| compound | space group | functional | result |
|---|---|---|---|
| Sr3Sc2O5S | P4/mmm | r2SCAN+D3(BJ) | unit-cell volume (Z = 1) 176.1 Å³; volume per atom 16.01 Å³ |
| NbP2 | #12 | HSE06 | unit-cell volume 188.8 Å³; number of atoms in the cell 12; volume per atom 15.73 Å³ |
| CS2 | #136 | rVV10 | unit-cell volume (Z = 2) 153.0 Å³ |
| BaLaSn2Ge2 | #164 | PET-OMat-S (machine-learned potential) | unit-cell volume (6 atoms) 182.3 Å³; volume per atom 30.39 Å³ |
| Cu4Be | I4/mmm | r2SCAN | unit-cell volume 107.2 Å³; number of formula units Z 2 |
| Mg14SnBi | #187 | r2SCAN | unit-cell volume 367.2 Å³; number of formula units Z 1 |
| Ca5MgTe5S | #8 | HSE06 | unit-cell volume 719.7 Å³; number of formula units Z 2 |
| SrCa4Bi2O2 | #25 | r2SCAN | unit-cell volume 227.1 Å³; number of formula units Z 1 |
| MoRuNi2 | #119 | HSE06 | unit-cell volume (Z = 2) 98.66 Å³; volume per atom 12.33 Å³ |
| In2SnC | P63/mmc | BEEF-vdW | unit-cell volume (Z = 2) 168.3 Å³; volume per atom 21.04 Å³ |
| Sr3Ir2Ga4 | C2/m | r2SCAN | unit-cell volume (18 atoms) 426.7 Å³ |
| MgCu2SiTeS3 | Pmn21 | r2SCAN | unit-cell volume 328.4 Å³; number of formula units Z 2 |
| 15R-ZnS | - | Stillinger-Weber (force field) | unit-cell volume (hexagonal axes, 30 atoms) 592.2 Å³; volume per atom 19.74 Å³ |
| Ta2WN3 | #187 | PBEsol | unit-cell volume (6 atoms) 62.59 Å³ |
| ZrTaIr2 | Cmcm | PBE | unit-cell volume 285.3 Å³; number of atoms in the cell 16 |
| GaBP2 | #115 | LDA | unit-cell volume 61.45 Å³; number of formula units Z 1 |
| NiScAlS4 | #36 | r2SCAN+rVV10 | unit-cell volume 1055 Å³; number of formula units Z 8 |
| PbSiCSn | P3m1 | rev-vdW-DF2 | unit-cell volume 270.6 Å³; number of formula units Z 3 |
| CoPS | Pbca | r2SCAN | unit-cell volume (Z = 8) 319.2 Å³ |
| BaFe2(CN)4 | P1 | r2SCAN+rVV10 | unit-cell volume 173.5 Å³; number of formula units Z 1; volume per atom 15.77 Å³ |
| HgZn2Sn3P6 | P-4m2 | PBE | unit-cell volume 290.7 Å³; number of formula units Z 1; volume per atom 24.22 Å³ |
| MnFe2Si | Fm-3m | AM05 | unit-cell volume 167.6 Å³; number of atoms in the cell 16; volume per atom 10.48 Å³ |
| CuAu-ordered GaAlAs2 | P-4m2 | GFN1-xTB (tight binding) | unit-cell volume (4 atoms) 91.23 Å³ |
| ScCuS2 | #156 | revPBE | unit-cell volume 75.56 Å³; number of atoms in the cell 4; volume per atom 18.89 Å³ |
| Na2H6SeSO10 | #1 | MACE-MPA-0 (machine-learned potential) | unit-cell volume (Z = 1) 239.7 Å³ |
| BaSnF6 | #148 | r2SCAN+rVV10 | unit-cell volume (hexagonal axes, 24 atoms) 341.3 Å³ |
| PrNdZn2Sb2O2 | #99 | r2SCAN | unit-cell volume (Z = 1) 167.9 Å³ |
| SiSe2 | #146 | r2SCAN | unit-cell volume (hexagonal axes) 790.0 Å³; number of formula units Z 9 |
| Mg4HgSeTe4 | #44 | PET-OMAD-S (machine-learned potential) | unit-cell volume 643.8 Å³; number of atoms in the cell 20 |
| Pb2SSe | #2 | r2SCAN | unit-cell volume 112.1 Å³; number of formula units Z 1; volume per atom 28.02 Å³ |
| Ba2Bi2O5 | #14 | r2SCAN | unit-cell volume 339.3 Å³; number of atoms in the cell 18; volume per atom 18.85 Å³ |
| RuPoBr6 | #166 | r2SCAN+rVV10 | unit-cell volume (hexagonal axes) 914.9 Å³; number of atoms in the cell 24 |